Computed values

formula	symmetry	case	functional	remark	result
Fe2TiAl	Fm-3m, no. 225	-	r2SCAN	-	main Raman peak position 239 cm^-1
In3AuO6	P-1, no. 2	pressure: 2 GPa	GLLB-SC	-	me* 0.27 m_e
Y3RuCu2	P4/mmm, no. 123	-	r2SCAN	-	elastic shear modulus 40.9 GPa; E 106 GPa; Poisson's coefficient ν 0.29; theoretical density 6.71 g/cm3; B 85.5 GPa; universal anisotropy index A^U 0.09
BeSnAsP	I212121, no. 24	vacant beryllium site (VBe), at the chemical potential limit most favorable to the defect	r²SCAN with HSE06 band edges	-	energy of defect formation with the Fermi level at the gap centre 1.92 eV
(UO2)2(C2O4)(OH)2·2H2O	P-1, no. 2	n-type carriers	HSE06+SOC	The electrons are so heavy that they may hop rather than move in bands, which the calculation assumes	Seebeck coefficient at 300 K and a carrier concentration of 1e+18 cm⁻³ -822 μV K⁻¹; Seebeck coefficient at 300 K and a carrier concentration of 1e+19 cm⁻³ -624 μV K⁻¹; Seebeck coefficient at 300 K and a carrier concentration of 1e+20 cm⁻³ -425 μV K⁻¹; Seebeck coefficient at 300 K and a carrier concentration of 1e+21 cm⁻³ -223 μV K⁻¹
NiAl14	P42/mnm, no. 136	-	r2SCAN	-	average Bader volume per Ni atom 19.7 Å3; average Bader volume per Al atom 15.3 Å3
Mn2CoPt	P4/mmm, no. 123	-	r2SCAN	-	largest site-resolved magnetic moment 3.61 Bohr magnetons; saturation magnetic polarisation Js 1.97 T; absolute spin polarisation at the Fermi level 39 %; FM stabilisation energy against the most favourable competing order 94 meV per magnetic atom
SrY2Se4	Cmcm, no. 63	-	r²SCAN+rVV10	-	effective mass of electrons along the crystallographic a axis 0.28 m_e; conduction-band effective mass along b 0.72 m_e; effective mass of electrons along the crystallographic c axis 1.4 m_e